crystal, space group, method, remark, enthalpy of formation [eV per atom]
Ba6Sr2MgCa3, Imm2, PET-OMAD-S (machine-learned potential), -, 0.03
HKNaP, #156, RPA@r2SCAN, -, -0.42
LiVO3, R-3, SCAN, -, -2.57
Ba2AgAl2O6 (barium silver aluminum oxide), #12, SevenNet-l3i5 (machine-learned potential), -, -2.36
Li4Pt2PbGe (lithium platinum lead germanide), #115, r2SCAN, -, -0.59
LiPbI3 (lithium lead iodide), #11, r2SCAN+rVV10, -, -0.97
ordered Cr3Sn0.75Si0.25, #202, OFR2, doubtful: it includes the strain energy of another functional's geometry, 0.15
SnPbSi (tin lead silicide), #164, SCAN+rVV10, -, 0.31
Fe5O8 (iron oxide), #12, r2SCAN+U, -, -1.55
CaCoP (calcium cobalt phosphide), #12, r2SCAN, -, -0.77
Y3Ge2 (yttrium germanide), #166, LDA, -, -0.56
La10Ga3Te3 (lanthanum gallium telluride), #189, r2SCAN, -, -0.91